Calculated properties

LDA gives tetragonal Co3PtSi4Zr2 [P-4m2, #115] a calculated energy gap of 0.00 eV.

r2SCAN+rVV10 predicts that monoclinic C14H18MgO6 [P2_1/c, #14] has a K0 of 14 GPa.

r²SCAN predicts that monoclinic CrO5SrV [C2/c, #15] has a TCW of -221 K.

r²SCAN predicts that monoclinic Li2CuP2O7 (lithium copper pyrophosphate) [C2/c, #15] (at 300 K) has a 100 × F_cubic/F_harmonic at classical thermal displacements of 14.

r2SCAN+rVV10 gives monoclinic AgBe2Cl6Cs [C2/c, #15] a Bader volume averaged over Cs sites of 39.3 Å3, a Bader volume averaged over Ag sites of 20.3 Å3, a Bader volume averaged over Be sites of 2.0 Å3 and a Bader volume averaged over Cl sites of 33.6 Å3.

r2SCAN+D3(BJ) predicts that trigonal BrPoSb [P3m1, #156] has a formation energy of -0.45 eV/atom.

r2SCAN+rVV10 predicts that Ta2O5 [Imma] has a formation energy of -3.03 eV/atom. As measured, Ta2O5 (β, orthorhombic) has a formation enthalpy of -2047.3 kJ/mol, or -3.0313 eV/atom.

r²SCAN predicts that La8Ge5Sb [I-4] has a principal EFG component Vzz at the Sb site of 6.33 ×10²¹ V/m², an EFG asymmetry parameter η at the Sb site of 0.00, a magnitude of the Sb quadrupole coupling constant of 83.1 MHz and a highest ν_NQR(Sb) of 24.9 MHz.

r²SCAN predicts that orthorhombic Al3O6V [Pna2_1, #33] (remark: the magnetic order is undecided) has a largest atom-resolved magnetic moment of 1.49 μ_B, a spontaneous magnetization of 0.25 T and an energy by which FM order is favored over the best competing order of 0.0 meV per magnetic atom.

r2SCAN with HSE06 band edges gives C on the As site in zincblende boron arsenide (in the growth that favours it most) an E_form (EF at midgap) of 1.52 eV.

r²SCAN gives monoclinic AgFeLa4 [C2/c, #15] a magnetic moment of 0.15 μ_B/atom.

r2SCAN with HSE06 band edges predicts that an O-site vacancy in cubic tin dioxide [Pa-3, #205] (in the growth that favours it most) (remark: further charges may be stable) has a defect formation energy ΔHD,q (q = +2, EF = EV) of -3.91 eV, a defect formation energy ΔHD,q (q = +1, EF = EV) of -1.36 eV and a defect formation energy ΔHD,q (q = 0, EF = EV) of 1.20 eV.